## CaC2-type LuC2 [I4/mmm]
GGA-PBEsol results
conventional cell volume (Z = 2): 73.85 Å³

## O8Ti3W [No. 3]
GGA-PBEsol results
conventional cell volume (12 atoms): 126.0 Å³

## Ba3Sr2Ca [Cmmm]
GGA-PBEsol results
conventional cell volume (12 atoms): 629.0 Å³

## NaLiTa2O6 [R3]
RPBE results
remark: doubtful: it relaxed to a cell whose proportions differ from the given one's by over 8%
conventional cell volume (hexagonal axes): 409.3 Å³
number of formula units Z: 3
volume per atom: 13.64 Å³

## AgBiInNi3 [No. 187]
r2SCAN meta-GGA results
conventional cell volume: 97.27 Å³
number of formula units Z: 1

## TiAl8C7 [R-3m]
r2SCAN meta-GGA results
conventional cell volume (hexagonal axes): 541.0 Å³
number of atoms in the cell: 48
volume per atom: 11.27 Å³

## LiS2 [No. 14]
r2SCAN meta-GGA results
conventional cell volume (Z = 4): 240.4 Å³
volume per atom: 20.04 Å³

## CsK2Pd2RbTe4 [No. 5]
MACE-MPA-0 (machine-learned potential) results
conventional cell volume (20 atoms): 726.3 Å³